Calculated properties

According to r²SCAN with HSE06 band edges, a sulfur-for-chlorine substitution in BClO7Tm4 (P2_1/c, monoclinic) has an emission width at 300 K (electron capture at charge 0) of 0.65 eV. At the r²SCAN with HSE06 band edges level, a native yttrium interstitial in yttrium aluminium monoclinic (Y4Al2O9) shows an emission width at 300 K (hole capture at charge +2) of 0.73 eV. According to HSE06, a tungsten-for-silicon substitution in sinoite (disilicon dinitride oxide) has an emission width at 300 K (electron capture at charge +1) of 0.76 eV. At the r²SCAN with HSE06 band edges level, a copper-for-magnesium substitution in rock-salt magnesium selenide (remark: further charges may be stable) shows an emission width at 300 K (electron capture at charge 0) of 0.36 eV. According to r²SCAN with HSE06 band edges, a nitrogen-for-oxygen substitution in La4O8Si (Pnma, orthorhombic) (site 4c at 0.34 0.25 0.76) has an emission width at 300 K (electron capture at charge 0) of 0.63 eV. At the r²SCAN with HSE06 band edges level, Cu on Li's site in Li2CN2 (I4/mmm) shows an emission width at 300 K (electron capture at charge +1) of 0.67 eV. At the r²SCAN+rVV10 with HSE06 band edges level, a vacant selenium site in CdCsSe3Y (Cmcm, orthorhombic) (site 8f at 0 0.38 0.54) (remark: further charges may be stable) shows an emission width at 300 K (electron capture at charge +1) of 0.45 eV. According to r²SCAN with HSE06 band edges, Si vacancy in 15R-SiC (R3m) (site 3a at 0 0 0.27) has an emission width at 300 K (electron capture at charge +2) of 0.44 eV. At the r²SCAN+rVV10 with HSE06 band edges level, a vacant potassium site in AgK5O2S (P4/mmm, tetragonal) (site 1a at 0 0 0) (remark: further charges may be stable) shows an emission width at 300 K (electron capture at charge 0) of 0.50 eV. According to r²SCAN with HSE06 band edges, a vacant lithium site in GaLiO6Si2 clinopyroxene (C2/c, monoclinic) (remark: further charges may be stable; The perfect crystal gains by a distortion that a defect or a carrier set off in another calculation, so it is probably unstable at 0 K, and these numbers are for the undistorted form) has an emission width at 300 K (electron capture at charge 0) of 0.84 eV. According to r²SCAN with HSE06 band edges, a chlorine-for-oxygen substitution in Mg2O8Pt3 (C2/m, monoclinic) (site 4i at 0.4 0 0.63) (remark: further charges may be stable) has an emission width at 300 K (hole capture at charge 0) of 0.41 eV. According to r²SCAN with HSE06 band edges, a native zirconium interstitial in zircon (ZrSiO4) has an emission width at 300 K (hole capture at charge +2) of 0.59 eV. At the r²SCAN+rVV10 with HSE06 band edges level, a native tellurium interstitial in HgTe3Zn2 (Cc, monoclinic) shows an emission width at 300 K (electron capture at charge +1) of 0.27 eV. At the r²SCAN with HSE06 band edges level, an aluminum-for-hafnium substitution in Hf3O12Y4 (P-1, triclinic) (site 2i at 0.49 0.99 0.75) (remark: further charges may be stable) shows an emission width at 300 K (electron capture at charge 0) of 0.78 eV. At the HSE06 level, a native scandium interstitial in O6ScY3 (R-3, rhombohedral) shows an emission width at 300 K (hole capture at charge +2) of 0.71 eV. According to r²SCAN with HSE06 band edges, a magnesium-for-aluminum substitution in Al10B12Ba8O41 (P-1, triclinic) (site 2i at 0.4 0.37 0.19) (remark: further charges may be stable) has an emission width at 300 K (electron capture at charge 0) of 0.91 eV. According to r²SCAN+rVV10 with HSE06 band edges, a cerium-for-mercury substitution in ordered Mg0.25Hg0.75S (P-43m, cubic) (remark: further charges may be stable) has an emission width at 300 K (electron capture at charge +2) of 0.30 eV. According to r²SCAN with HSE06 band edges, interstitial Cu in α-AlF3 (R-3c) has an emission width at 300 K (electron capture at charge +2) of 0.88 eV. At the r²SCAN with HSE06 band edges level, Ba vacancy in BaGeOF4 (Pbcm) shows an emission width at 300 K (electron capture at charge -1) of 0.79 eV. At the r²SCAN with HSE06 band edges level, a vacant oxygen site in BaMgO2 (Cmcm, orthorhombic) (site 4a at 0 0 0) (remark: further charges may be stable) shows an emission width at 300 K (hole capture at charge +1) of 0.60 eV.